formula & space group & functional & result \\
\hline
Al$_2$Ir$_2$FeMnTi$_2$ & No. 115 & GGA-PBEsol & conventional cell volume (Z = 1) 104.8 Å³ \\
HfGe$_4$O$_{10}$ & No. 60 & r²SCAN & conventional cell volume 615.0 Å³; number of formula units Z 4; volume per atom 10.25 Å³ \\
Ta6PdPt & Pm-3 & EAM (force field) & conventional cell volume (Z = 1) 145.9 Å³ \\
WTaLiO$_6$ & No. 113 & r²SCAN & conventional cell volume 203.2 Å³; number of formula units Z 2 \\